DFT results

r²SCAN+rVV10 shifted to the HSE06 gap predicts that Cs2NaAlBi2 (Ibam) has a static index of refraction (electronic only) of 2.94, an ε_inf of 8.63, an optical constant n at 589 nm of 3.61, an optical anisotropy Δn in the long-wavelength limit of 0.257, a double refraction for 589 nm light of 0.434 and an energy at which direct absorption first reaches 1 per micrometre of 1.34 eV.
r²SCAN shifted to the HSE06 gap gives RbYbP4O12 (P21/c, no. 14) a static index of refraction (electronic only) of 1.55, an ε_inf of 2.40, an optical constant n at 589 nm of 1.56, an optical anisotropy Δn in the long-wavelength limit of 0.011, a double refraction for 589 nm light of 0.012 and an Abbe number V_d of 110.
r²SCAN+rVV10 shifted to the HSE06 gap gives C21H15NO8 (P1, no. 1) a static index of refraction (electronic only) of 1.83, an ε_inf of 3.33, an optical constant n at 589 nm of 1.90, an optical anisotropy Δn in the long-wavelength limit of 0.530, a double refraction for 589 nm light of 0.634 and an Abbe number V_d of 14.
r²SCAN+U shifted to the HSE06 gap predicts that RbFe3(CO3)4 (C2, no. 5) has a static index of refraction (electronic only) of 1.91, an ε_inf of 3.64, an optical constant n at 589 nm of 1.84, an optical anisotropy Δn in the long-wavelength limit of 0.214, a double refraction for 589 nm light of 0.245 and an energy at which direct absorption first reaches 1 per micrometre of 0.91 eV.
r²SCAN+U shifted to the HSE06 gap gives Bi2V3(PO4)6 (P1, no. 1) a static index of refraction (electronic only) of 1.94, an ε_inf of 3.77, an optical constant n at 589 nm of 2.24, an optical anisotropy Δn in the long-wavelength limit of 0.099, a double refraction for 589 nm light of 0.588 and an energy at which direct absorption first reaches 1 per micrometre of 2.14 eV.
r²SCAN shifted to the HSE06 gap predicts that BaF4 (R-3m, no. 166) has a static index of refraction (electronic only) of 2.16, an ε_inf of 4.67, an optical anisotropy Δn in the long-wavelength limit of 1.587, a double refraction for 589 nm light of 2.261 and an energy at which direct absorption first reaches 1 per micrometre of 3.13 eV.
r²SCAN+U shifted to the HSE06 gap gives Zn2NiAsO6 (C2/c) a static index of refraction (electronic only) of 2.15, an ε_inf of 4.61, an optical constant n at 589 nm of 2.29, an optical anisotropy Δn in the long-wavelength limit of 0.314, a double refraction for 589 nm light of 0.431 and an energy at which direct absorption first reaches 1 per micrometre of 2.73 eV.
r²SCAN shifted to the HSE06 gap predicts that Na3TlY2O6 (C2/m) has a static index of refraction (electronic only) of 1.93, an ε_inf of 3.74, an optical constant n at 589 nm of 2.00, an optical anisotropy Δn in the long-wavelength limit of 0.117, a double refraction for 589 nm light of 0.134 and an Abbe number V_d of 20.
r²SCAN+rVV10 shifted to the HSE06 gap gives MgMnTe4 (P21/c, no. 14) a static index of refraction (electronic only) of 3.24, an ε_inf of 10.5, an optical constant n at 589 nm of 3.91, an optical anisotropy Δn in the long-wavelength limit of 0.066, a double refraction for 589 nm light of 0.353 and an energy at which direct absorption first reaches 1 per micrometre of 1.44 eV.
r²SCAN+U+rVV10 shifted to the HSE06 gap gives Tl2GaVCl6 (P-1, no. 2) a static index of refraction (electronic only) of 2.12, an ε_inf of 4.49, an optical constant n at 589 nm of 2.36, an optical anisotropy Δn in the long-wavelength limit of 0.068, a double refraction for 589 nm light of 0.281 and an energy at which direct absorption first reaches 1 per micrometre of 2.13 eV.
r²SCAN+U+rVV10 shifted to the HSE06 gap predicts that FeUBr6 (C2/m, no. 12) has a static index of refraction (electronic only) of 1.96, an ε_inf of 3.85, an optical constant n at 589 nm of 2.02, an optical anisotropy Δn in the long-wavelength limit of 0.088, a double refraction for 589 nm light of 0.111 and an Abbe number V_d of 22.
r²SCAN+U shifted to the HSE06 gap predicts that V5O12 (C2, no. 5) has a static index of refraction (electronic only) of 2.14, an ε_inf of 4.56, an optical constant n at 589 nm of 2.23, an optical anisotropy Δn in the long-wavelength limit of 0.120, a double refraction for 589 nm light of 0.141 and an Abbe number V_d of 16.
r²SCAN+rVV10 shifted to the HSE06 gap gives Sn3Se2I2 (C2/m, no. 12) a static index of refraction (electronic only) of 3.53, an ε_inf of 12.5, an optical constant n at 589 nm of 4.47, an optical anisotropy Δn in the long-wavelength limit of 0.545, a double refraction for 589 nm light of 1.193 and an energy at which direct absorption first reaches 1 per micrometre of 1.02 eV.
r²SCAN+rVV10 shifted to the HSE06 gap gives ordered Sn0.75Ge0.25Se (Pm, no. 6) a static index of refraction (electronic only) of 3.77, an ε_inf of 14.2, an optical constant n at 589 nm of 5.19, an optical anisotropy Δn in the long-wavelength limit of 0.197, a double refraction for 589 nm light of 0.814 and an energy at which direct absorption first reaches 1 per micrometre of 1.46 eV.
r²SCAN+rVV10 shifted to the HSE06 gap predicts that C26H16N8O2 (P-1, no. 2) has a static index of refraction (electronic only) of 2.28, an ε_inf of 5.19, an optical constant n at 589 nm of 2.20, an optical anisotropy Δn in the long-wavelength limit of 1.178, a double refraction for 589 nm light of 2.000 and an energy at which direct absorption first reaches 1 per micrometre of 0.92 eV.
r²SCAN+rVV10 shifted to the HSE06 gap predicts that C7H7NO (P21/c, no. 14) has a static index of refraction (electronic only) of 1.75, an ε_inf of 3.07, an optical constant n at 589 nm of 1.79, an optical anisotropy Δn in the long-wavelength limit of 0.244, a double refraction for 589 nm light of 0.270 and an Abbe number V_d of 26.